First-principles data

At the r2SCAN+rVV10 level, disodium ditelluride (P6_3/mmc, no. 194) shows a total magnetic moment per formula unit of 0.00 μB.
According to HSE06+D3, F6 Hg3 O2 Sn1 (P-3m1, no. 164) has a total magnetic moment per formula unit of 0.00 μB.
According to r2SCAN+rVV10, Cu9 Ga2 Ir1 Ni4 (Cmmm, no. 65) has a total magnetic moment per formula unit of 0.00 μB.
At the GGA-PBE level, Co1 Fe2 S4 (Fd-3m, no. 227) shows a total magnetic moment per formula unit of 1.30 μB.
At the MS1 level, TiCoGe (P-62m) (remark: other calculations of this phase find no net moment) shows a total magnetic moment per formula unit of 1.15 μB.
At the EV93 level, Al1 Mn1 Pd2 (P4/mmm, no. 123) (remark: not the ground state) shows a total magnetic moment per formula unit of 4.21 μB.
According to r2SCAN+rVV10, F1 O2 Sb1 (C2/m, no. 12) has a total magnetic moment per formula unit of 0.00 μB.
According to r²SCAN, Ca1 Ge1 (Pnma, no. 62) has a total magnetic moment per formula unit of 0.00 μB.
At the r²SCAN level, Ca5Hg3 (I4/mcm) shows a total magnetic moment per formula unit of 0.00 μB.
According to r2SCAN+rVV10, Bi2 Ca1 Hg1 O4 (P4/mmm, no. 123) has a total magnetic moment per formula unit of 0.00 μB.
At the r2SCAN+U level, La1 Mn3 O12 V4 (Im-3, no. 204) shows a total magnetic moment per formula unit of 20.0 μB.
At the r²SCAN level, Nd1 Ni1 Sn2 (Cmmm, no. 65) (remark: 4f moments left out) shows a total magnetic moment per formula unit of 0.00 μB.
According to r²SCAN, Cr5 Rb6 S8 (I4mm, no. 107) (remark: the magnetic order is undecided) has a total magnetic moment per formula unit of 4.00 μB.
At the GGA-PBEsol level, T′-neodymium copper oxide (I4/mmm, no. 139) (remark: 4f moments left out) shows a total magnetic moment per formula unit of 0.00 μB.
According to r²SCAN, Cl4 Cs2 F2 Mn1 (I4/mmm, no. 139) (remark: other calculations of this phase find no net moment) has a total magnetic moment per formula unit of 3.00 μB.
At the r²SCAN level, Ag1 Co1 O4 Ti1 (Pnma, no. 62) shows a total magnetic moment per formula unit of 0.00 μB.